Calculated properties

formula  method  remark  result
film of tetragonal TeO2 (100) on cubic NaCl (100)  r2SCAN+rVV10  -  ideal work of separation (W_sep) 0.244 J/m2; shortest interatomic distance across the interface 2.36 Å; dipole-induced potential shift at the interface -0.552 eV
film of hexagonal Nb3Se4 (10-10) on cubic GaAs (110)  r2SCAN+rVV10  this method failed a lab check: work of separation  ideal work of separation (W_sep) 0.99 J/m2
R-3c LaAlO3(10-14) on Pnma LaFeO3(100)  r2SCAN+rVV10  -  ideal work of separation (W_sep) 3.35 J/m2; shortest interatomic distance across the interface 1.89 Å; dipole-induced potential shift at the interface -0.17 eV
film of tetragonal Hf2Si (001) on cubic GeTe (100)  r2SCAN+rVV10  this method failed a lab check: work of separation  ideal work of separation (W_sep) 2.79 J/m2
film of cubic HfW2 (110) on orthorhombic Ca2Ga2O5 (010)  r2SCAN+rVV10  this method failed a lab check: work of separation  ideal work of separation (W_sep) 3.37 J/m2
Ga (010) deposited on KBr (110)  r2SCAN+rVV10  this method failed a lab check: a work of adhesion's change between two substrates  separation work 0.37 J/m2; Wad (capped at 2γ_metal) 0.37 J/m2; contact angle θ 136 degrees
I4/mmm In(101) on P21/m ZrTe3(101), fit 3  r2SCAN+rVV10  -  ideal work of separation (W_sep) 0.720 J/m2; shortest interatomic distance across the interface 2.92 Å; ΔΦ (In relative to ZrTe3) -0.729 eV
film of hexagonal Ho (10-10) on cubic ZnS (100)  r2SCAN+rVV10  this method failed a lab check: work of separation  ideal work of separation (W_sep) 2.81 J/m2
film of β-Mg2Si (110) on orthorhombic Rb2PtS2 (011), coincidence cell 2  r2SCAN+rVV10  -  ideal work of separation (W_sep) 0.395 J/m2; shortest interatomic distance across the interface 2.63 Å; dipole-induced potential shift at the interface 2.55 eV
film of hexagonal LaZn5 (10-10) on AlB2-type YSi2 (10-11)  r2SCAN+rVV10  -  ideal work of separation (W_sep) 1.99 J/m2; shortest interatomic distance across the interface 2.59 Å; ΔΦ (LaZn5 relative to YSi2) -0.96 eV
film of cubic KBr (100) on tetragonal BaO2 (110), coincidence cell 2  r2SCAN+rVV10  -  ideal work of separation (W_sep) 0.280 J/m2; shortest interatomic distance across the interface 2.83 Å; dipole-induced potential shift at the interface 0.565 eV
Cu (001) deposited on N-terminated ε-TaN-type TaN (11−21)  r2SCAN+rVV10  -  separation work 2.49 J/m2; Wad (capped at 2γ_metal) 2.49 J/m2; contact angle θ 76 degrees; interfacial distance 1.40 Å